With r2SCAN, we obtain for CoAl₂ intermetallic (space group Fm3̄m, No. 225) a unit cell volume (12 atoms) of 176.9 Å³ and a volume per atom of 14.74 Å³.

Calculations on the hafnium platinum telluride Hf₂PtTe₆ (space group R3̄, No. 148) with rev-vdW-DF2 yield a unit-cell volume (hexagonal axes) of 795.6 Å³ and a number of formula units Z of 3.

With r²SCAN+D3(BJ), we obtain for V₈SeS₃ (space group I4mm, No. 107) a unit cell volume of 343.3 Å³ and a number of formula units Z of 2.

With PBEsol, we obtain for the potassium lanthanum tin oxide KLaSn₂O₆ (space group P4/mmm, No. 123) a conventional cell volume of 134.3 Å³, a number of formula units Z of 1 and a volume per atom of 13.43 Å³.

With PBEsol, we obtain for TiMo₄In intermetallic (space group F4̄3m, No. 216) a unit cell volume of 403.4 Å³, a number of formula units Z of 4 and a volume per atom of 16.81 Å³.

Calculations on Fe₂MoAl intermetallic (space group Fm3̄m, No. 225) with r2SCAN yield a cell volume of 207.5 Å³, a number of atoms in the cell of 16 and a volume per atom of 12.97 Å³.

With r2SCAN, we obtain for Rb2MgO2 (space group Ibam) a unit-cell volume of 379.0 Å³ and a number of atoms in the cell of 20.

With r2SCAN, we obtain for YCo₂Al intermetallic (space group Pmma, No. 51) a volume of the unit cell (8 atoms) of 134.0 Å³.

Calculations on the silver magnesium palladium fluoride Ag₂MgPdF₆ (space group C2/m, No. 12) with r2SCAN yield a conventional cell volume (Z = 2) of 263.6 Å³.

With r2SCAN, we obtain for Lu2Hf2TaAg3 (space group P4/nmm) a unit-cell volume of 333.8 Å³, a number of atoms in the cell of 16 and a volume per atom of 20.86 Å³.

With PET-OMAD-S (machine-learned potential), we obtain for the yttrium gallium aluminum nitride YGa₂AlN₄ (space group Pm, No. 6) a conventional cell volume (8 atoms) of 100.6 Å³.

With PET-OMat-S (machine-learned potential), we obtain for α-quartz GeO2 (space group P3121) a unit-cell volume of 129.5 Å³ and a number of formula units Z of 3.

With GFN1-xTB (tight binding), we obtain for the tin silicide SnSi₃ (space group Cmcm, No. 63) a cell volume V of 381.5 Å³ and a number of formula units Z of 4.

With r2SCAN, we obtain for In₂GaSb₂As (space group Imm2, No. 44) a volume of the conventional unit cell (12 atoms) of 368.6 Å³ and a volume per atom of 30.72 Å³.

With r2SCAN, we obtain for Fe₄Al intermetallic (space group R3̄m, No. 166) a unit cell volume (hexagonal axes, 15 atoms) of 179.7 Å³.

Calculations on trihafnium tetranitride (space group Pnma, No. 62) with r2SCAN yield a unit cell volume of 338.8 Å³, a number of atoms in the cell of 28 and a volume per atom of 12.10 Å³.

Calculations on Na2TaVO6 (space group P4/mmm) with PBE+U yield a unit cell volume (Z = 1) of 117.8 Å³.

With SevenNet-l3i5 (machine-learned potential), we obtain for the lead zirconium tin oxide Pb₃ZrSn₂O₉ (space group Pmm2, No. 25) a cell volume (15 atoms) of 219.0 Å³.

With PET-OMat-S+D3(BJ) (machine-learned potential), we obtain for C31H19N3 (space group Cc) (remark: doubtful: the cell isn't fully relaxed) a cell volume of 2100 Å³, a number of atoms in the cell of 212 and a volume per atom of 9.906 Å³.

Calculations on Pd2AuSbSn (space group P3m1) with r²SCAN-L yield a volume of the unit cell of 101.5 Å³, a number of formula units Z of 1 and a volume per atom of 20.30 Å³.

With r²SCAN+rVV10, we obtain for Ba₂PN₃ (space group Cmce, No. 64) a volume of the unit cell of 792.5 Å³, a number of atoms in the cell of 48 and a volume per atom of 16.51 Å³.

With PBEsol, we obtain for TlSbO₄ (space group Cmmm, No. 65) a cell volume (Z = 2) of 160.1 Å³.

Calculations on Y3Fe (space group Pnma) with r2SCAN yield a unit-cell volume (Z = 4) of 437.6 Å³.

With PBE, we obtain for NaCl-type barium monoselenide a cell volume V (8 atoms) of 294.5 Å³.